Calculated properties

[r²SCAN] TaNbZn2 (space group P4/mmm): mean Bader basin volume V_Bader of Ta = 16.8 Å³, mean Bader basin volume V_Bader of Nb = 15.9 Å³, mean Bader basin volume V_Bader of Zn = 15.3 Å³
[r²SCAN] Ti2Pt2Au (space group P4/mbm): mean Bader basin volume V_Bader of Ti = 9.4 Å³, mean Bader basin volume V_Bader of Pt = 20.8 Å³, mean Bader basin volume V_Bader of Au = 21.2 Å³
[r2SCAN+U+rVV10] LiTlCuBr4 (space group P-1, No. 2): mean Bader basin volume V_Bader of Li = 3.9 Å³, mean Bader basin volume V_Bader of Tl = 31.7 Å³, mean Bader basin volume V_Bader of Cu = 13.7 Å³, mean Bader basin volume V_Bader of Br = 36.3 Å³
[r2SCAN+rVV10] GeOSe (space group P2_1/c, No. 14): mean Bader basin volume V_Bader of Ge = 11.7 Å³, mean Bader basin volume V_Bader of O = 17.3 Å³, mean Bader basin volume V_Bader of Se = 36.2 Å³
[r²SCAN] ThPuP2 (space group R-3m, No. 166): mean Bader basin volume V_Bader of Th = 22.4 Å³, mean Bader basin volume V_Bader of Pu = 21.2 Å³, mean Bader basin volume V_Bader of P = 27.2 Å³
[r²SCAN] ScSeS (space group P2_1, No. 4): mean Bader basin volume V_Bader of Sc = 10.6 Å³, mean Bader basin volume V_Bader of Se = 26.9 Å³, mean Bader basin volume V_Bader of S = 25.1 Å³
[r²SCAN] Hf6AuIn (space group Pm-3): mean Bader basin volume V_Bader of Hf = 18.6 Å³, mean Bader basin volume V_Bader of Au = 28.8 Å³, mean Bader basin volume V_Bader of In = 26.5 Å³
[r2SCAN+rVV10] C7H9CuIN (space group C2/c): mean Bader basin volume V_Bader of N = 13.3 Å³, mean Bader basin volume V_Bader of H = 6.8 Å³, mean Bader basin volume V_Bader of Cu = 14.8 Å³, mean Bader basin volume V_Bader of C = 10.1 Å³, mean Bader basin volume V_Bader of I = 42.0 Å³
[r²SCAN] La2PdCuSi2 (space group P-6m2, No. 187): mean Bader basin volume V_Bader of La = 22.3 Å³, mean Bader basin volume V_Bader of Pd = 23.2 Å³, mean Bader basin volume V_Bader of Cu = 18.4 Å³, mean Bader basin volume V_Bader of Si = 23.2 Å³
[r²SCAN] PrHo3S6 (space group P2_1/m, No. 11): mean Bader basin volume V_Bader of Pr = 19.4 Å³, mean Bader basin volume V_Bader of Ho = 15.3 Å³, mean Bader basin volume V_Bader of S = 28.4 Å³
[r²SCAN] SrPd3AgIn (space group P-6m2, No. 187): mean Bader basin volume V_Bader of Sr = 19.6 Å³, mean Bader basin volume V_Bader of Pd = 21.7 Å³, mean Bader basin volume V_Bader of Ag = 19.1 Å³, mean Bader basin volume V_Bader of In = 18.8 Å³
[r²SCAN] AgNb(PO4)2 (space group C2/m, No. 12): mean Bader basin volume V_Bader of Ag = 25.4 Å³, mean Bader basin volume V_Bader of Nb = 8.8 Å³, mean Bader basin volume V_Bader of P = 2.9 Å³, mean Bader basin volume V_Bader of O = 16.1 Å³
[r²SCAN] LaCuZnAl2 (space group Imm2, No. 44): mean Bader basin volume V_Bader of La = 22.8 Å³, mean Bader basin volume V_Bader of Cu = 22.0 Å³, mean Bader basin volume V_Bader of Zn = 19.1 Å³, mean Bader basin volume V_Bader of Al = 16.7 Å³
[r²SCAN] Cu2MgAlSe4 (space group I-42m, No. 121): mean Bader basin volume V_Bader of Cu = 15.1 Å³, mean Bader basin volume V_Bader of Mg = 6.8 Å³, mean Bader basin volume V_Bader of Al = 6.4 Å³, mean Bader basin volume V_Bader of Se = 34.1 Å³
[r²SCAN] La3Cu2In4 (space group C2/m, No. 12): mean Bader basin volume V_Bader of La = 24.6 Å³, mean Bader basin volume V_Bader of Cu = 22.1 Å³, mean Bader basin volume V_Bader of In = 28.9 Å³
[r²SCAN] LaNi3PdB (space group P6/mmm, No. 191): mean Bader basin volume V_Bader of La = 19.3 Å³, mean Bader basin volume V_Bader of Ni = 12.6 Å³, mean Bader basin volume V_Bader of Pd = 17.8 Å³, mean Bader basin volume V_Bader of B = 7.8 Å³